Computed values

Task: estimate the SevenNet-l3i5 (machine-learned potential) result for Cu2GaAlO4 (space group No. 164).
Answer: unit cell volume (8 atoms) 86.17 Å³

Task: estimate the r2SCAN result for Sn3S2Te (space group No. 164).
Answer: unit cell volume (6 atoms) 161.5 Å³

Q: What does r2SCAN give for ScRh6Si4 (space group P-6m2)?
A: The unit cell volume is 154.8 Å³, the number of formula units Z is 1 and the volume per atom is 14.07 Å³.

Task: estimate the PET-OMat-S (machine-learned potential) result for ScAuGe (space group No. 129).
Answer: unit cell volume 133.0 Å³ and number of atoms in the cell 6

Task: estimate the r2SCAN result for GaSnSbO6 (space group No. 102).
Answer: unit cell volume (18 atoms) 201.2 Å³ and volume per atom 11.18 Å³

Q: What does rev-vdW-DF2 give for InGa7N8 (space group No. 35)?
A: The unit cell volume is 381.0 Å³ and the number of formula units Z is 2.

Task: estimate the r²SCAN+rVV10 result for AgZnGaSe3 (space group No. 8).
Answer: unit cell volume (Z = 2) 285.7 Å³

Q: What does HSE06 give for HfTi2AlN (space group No. 63)?
A: The unit cell volume is 292.9 Å³ and the number of atoms in the cell is 20.

Task: estimate the CHGNet 0.3.0 (machine-learned potential) result for NaLiCuPS4 (space group No. 82).
Answer: unit cell volume (Z = 2) 324.4 Å³

Q: What does r2SCAN give for Ti4Fe3Cu (space group No. 229)?
A: The unit cell volume is 219.2 Å³, the number of atoms in the cell is 16 and the volume per atom is 13.70 Å³.

Task: estimate the r2SCAN result for La3Pt2Ga3 (space group No. 189).
Answer: unit cell volume (8 atoms) 192.6 Å³

Task: estimate the PET-OMat-S (machine-learned potential) result for Zr6CuSn (space group No. 200).
Answer: unit cell volume 170.3 Å³ and number of atoms in the cell 8

Task: estimate the EAM (force field) result for TaAu5 (space group P4/mmm) (remark: doubtful: it relaxed to a cell whose proportions differ from the given one's by over 8%).
Answer: unit cell volume 104.0 Å³ and number of atoms in the cell 6

Task: estimate the r2SCAN result for Cs5CuAs2 (space group No. 166).
Answer: unit cell volume (hexagonal axes, Z = 3) 938.4 Å³ and volume per atom 39.10 Å³

Task: estimate the r²SCAN+rVV10 result for W6PbGe2P3 (space group No. 35).
Answer: unit cell volume (Z = 2) 375.2 Å³

Q: What does r2SCAN give for Al8PNAs2Bi2Sb2 (space group No. 6)?
A: The unit cell volume is 402.1 Å³ and the number of atoms in the cell is 16.

Q: What does PBEsol give for MoAs2 (space group No. 227)?
A: The unit cell volume is 1236 Å³ and the number of atoms in the cell is 24.

Q: What does PBEsol give for PbSn2C3 (space group No. 156)?
A: The unit cell volume (Z = 1) is 99.58 Å³ and the volume per atom is 16.60 Å³.

Q: What does PBEsol give for V2CuGa (space group No. 40)?
A: The unit cell volume (16 atoms) is 210.8 Å³ and the volume per atom is 13.18 Å³.

Q: What does HISS give for LuScV2O8 (space group No. 119)?
A: The unit cell volume is 290.4 Å³ and the number of formula units Z is 2.

Q: What does PET-MAD-S 1.6 (machine-learned potential) give for ReO3-type ScF3?
A: The unit cell volume (4 atoms) is 65.47 Å³.

Q: What does r2SCAN give for NiCoO2 (space group No. 166)?
A: The unit cell volume (hexagonal axes) is 110.9 Å³ and the number of formula units Z is 3.

Q: What does r2SCAN give for orthorhombic-I ZrO2?
A: The unit cell volume is 283.4 Å³ and the number of formula units Z is 8.

Q: What does r²SCAN+U+rVV10 give for SrCu3Mn4O12 (space group Im-3)?
A: The unit cell volume is 377.6 Å³, the number of formula units Z is 2 and the volume per atom is 9.440 Å³.

Task: estimate the r2SCAN result for Y2Cr2CSi2 (space group C2/m).
Answer: unit cell volume (14 atoms) 222.6 Å³

Q: What does vdW-DF3-opt2 give for BaFeSi4O10 (space group No. 130)?
A: The unit cell volume (64 atoms) is 921.6 Å³.

Task: estimate the PBE result for InTiO3 (space group Pm-3m).
Answer: unit cell volume 60.19 Å³ and number of formula units Z 1

Task: estimate the MACE-MPA-0 (machine-learned potential) result for CaIrO4 (space group No. 15).
Answer: unit cell volume 343.8 Å³ and number of atoms in the cell 24

Task: estimate the r2SCAN result for ZnMnSi2O6 (space group No. 15).
Answer: unit cell volume 442.8 Å³ and number of formula units Z 4

Q: What does PBE give for Ti2ZrRuO8 (space group No. 71)?
A: The unit cell volume (Z = 2) is 271.6 Å³.

Q: What does PBE give for CsLi4F5 (space group No. 12)?
A: The unit cell volume is 273.4 Å³, the number of formula units Z is 2 and the volume per atom is 13.67 Å³.

Q: What does r²SCANh give for rhombohedral FeF3 (space group No. 167)?
A: The unit cell volume (hexagonal axes, 24 atoms) is 306.5 Å³.